Compound & Space group & Method & Result \\
\hline
Ba2BeF6 & P-3m1 & HSE06 hybrid DFT & volume of the conventional unit cell 119.7 Å³; number of atoms in the cell 9 \\
monoclinic YBiHf2O8 & P2, No. 3 & r2SCAN meta-GGA & unit-cell volume 155.4 Å³; number of formula units Z 1 \\
tetragonal Pd2AuSb & P4/mmm, No. 123 & r2SCAN meta-GGA & unit cell volume 69.92 Å³; number of formula units Z 1 \\
orthorhombic TiV3Ru2Si4 & Amm2, No. 38 & PET-OMat-S (machine-learned potential) & volume of the conventional unit cell (Z = 2) 278.0 Å³ \\
triclinic Pb10TeSSe8 & P-1, No. 2 & r2SCAN meta-GGA & cell volume 594.2 Å³; number of formula units Z 1 \\
orthorhombic Sc2Mo3O12 & - & r2SCAN meta-GGA & cell volume (68 atoms) 1236 Å³ \\
orthorhombic RbEuBr3 & Cmcm, No. 63 & PBE+U & cell volume V (20 atoms) 771.0 Å³ \\
hexagonal DyV6P6 & P6/mmm, No. 191 & DFT (PBE) & unit cell volume 180.4 Å³; number of formula units Z 1 \\
HfNb2C3 & P-3m1 & BEEF-vdW & cell volume V 70.02 Å³; number of atoms in the cell 6; volume per atom 11.67 Å³ \\
cubic PbTiO3 & Pm-3m & DFT-LDA & cell volume (Z = 1) 59.13 Å³ \\
O-form P2O5 & - & MACE-MPA-0+D3(BJ) (machine-learned potential) & unit cell volume (Z = 8) 711.2 Å³ \\
hexagonal TiS2 & P63/mmc, No. 194 & DFT-LDA & unit cell volume 105.9 Å³; number of atoms in the cell 6 \\